Computed values

When CdSn3Se4 in No. 221 is calculated with MS-PBEl, the unit cell volume is 210.2 Å³ and the number of atoms in the cell is 8.